[r2SCAN] Mg2Si2As3P [C2]: ν of the strongest IR band = 452 cm^-1, maximum IR mode intensity = 582 km/mol, total infrared absorption intensity = 2914 km/mol, max. polar LO freq. = 475 cm^-1